First-principles data

Cs₂TaOF₅ (I4mm, #107)
functional: r2SCAN+rVV10
volume of the conventional unit cell (18 atoms): 372.4 Å³